Computed values

HSE06 predicts that GdSH (P4/nmm) (remark: another spin order may be lower) has a magnetic moment of 7.00 μB per formula unit.
r²SCAN gives NaInTe (Cmcm) a net moment per formula unit of 0.00 μB.
SCAN predicts that LaFeS3 (Pm-3m) (remark: another spin order may be lower) has a net moment of 3.48 μB/formula unit.
PBE+U predicts that strontium calcium manganese oxide (Sr$_{2}$CaMn$_{2}$O$_{7}$) (No. 63) has a magnetic moment per formula unit of 0.00 μB.
r²SCAN gives lead tungsten oxide (Pb$_{2}$WO$_{5}$) (No. 12) a net magnetic moment per formula unit of 0.00 μB.
r²SCAN gives lutetium indium fluoride (LuInF$_{6}$) (No. 225) a magnetic moment of 0.00 μB per formula unit.
r2SCAN+rVV10 gives TlBaInThTe$_{5}$ (No. 36) a total spin moment of 0.00 μB/formula unit.
r2SCAN+U predicts that strontium cobalt iron oxide (Sr$_{3}$Co$_{2}$FeO$_{8}$) (No. 26) has a magnetic moment of 0.00 μB per formula unit.
r2SCAN+D3 gives Nb$_{2}$Sb$_{3}$S$_{4}$ (No. 11) a total spin moment of 0.00 μB per formula unit.
r2SCAN+rVV10 gives Cs4AsI (Pmc21) a magnetic moment of 0.00 μB/formula unit.
r²SCAN predicts that strontium zirconium oxide (Sr$_{4}$Zr$_{3}$O$_{10}$) (No. 61) has a net magnetic moment per formula unit of 0.00 μB.
WC predicts that chromium titanium tantalum nitride (CrTiTaN$_{3}$) (No. 164) (remark: another spin order may be lower) has a net moment of 2.07 μB/formula unit.
r2SCAN+rVV10 gives cesium mercury antimonide (Cs$_{4}$HgSb$_{2}$) (No. 166) a total magnetic moment of 0.00 μB/formula unit.
r²SCAN predicts that TiCo$_{5}$Al$_{4}$ intermetallic (No. 123) has a total spin moment of 0.00 μB per formula unit.
HISS gives Ba3FeSn2O9 (P-3m1) a net moment per formula unit of 4.00 μB.
r2SCAN+D3 predicts that La4FeSb2Se10 (Pbcm) (remark: D3 may have made this false; in its own antiferromagnetic order) has a magnetic moment per formula unit of 0.00 μB.
r2SCAN+rVV10 predicts that CsAsCl$_{6}$ (No. 1) has a magnetic moment of 0.00 μB per formula unit.
r²SCAN gives gallium aluminum tantalum oxide (GaAl$_{7}$Ta$_{16}$O$_{48}$) (No. 69) a net magnetic moment of 0.00 μB/formula unit.
r²SCAN gives bismuth zinc vanadium oxide (BiZnVO$_{5}$) (No. 14) a total magnetic moment per formula unit of 0.00 μB.
PBEsol gives MnPt$_{2}$Cu$_{6}$ intermetallic (No. 12) (remark: not the ground state) a net moment per formula unit of 3.81 μB.
r²SCAN gives Nb$_{3}$Sb$_{2}$Te$_{5}$ (No. 136) a magnetic moment per formula unit of 0.00 μB.
r2SCAN+U gives Mo$_{7}$Si$_{15}$BAsO$_{48}$ (No. 1) (remark: the magnetic order is undecided) a total magnetic moment of 4.00 μB per formula unit.
r²SCAN predicts that calcium nickel nitride (Ca$_{2}$NiN$_{2}$) (No. 12) has a total spin moment of 0.00 μB/formula unit.
r²SCAN gives platinum indium sulfide (Pt$_{2}$InS$_{3}$) (No. 166) a magnetic moment of 0.00 μB per formula unit.
r²SCAN predicts that HfVO$_{3}$(AsO$_{4}$) (No. 146) has a magnetic moment per formula unit of 0.00 μB.
PBE gives lithium lanthanum ruthenium oxide (LiLaRu$_{2}$O$_{6}$) (No. 123) (remark: another spin order may be lower) a net moment of 1.37 μB/formula unit.
PBEsol gives ScPtSn (F-43m) a magnetic moment of 0.00 μB per formula unit.
r2SCAN+U+rVV10 gives potassium cobalt iodide (K$_{2}$CoI$_{4}$) (No. 11) a magnetic moment of 0.00 μB per formula unit.
PBEsol gives Th2AlGe2 (P4/mbm) a magnetic moment per formula unit of 0.00 μB.
r2SCAN+rVV10 gives indium gallium sulfide (InGa$_{2}$S$_{3}$) (No. 15) a total magnetic moment per formula unit of 0.00 μB.
BEEF-vdW gives orthorhombic LuFeO$_{3}$ (remark: in its own antiferromagnetic order) a total magnetic moment of 0.00 μB/formula unit.
r²SCAN predicts that Y$_{5}$Ga$_{2}$ intermetallic (No. 15) has a net magnetic moment per formula unit of 2.9 μB.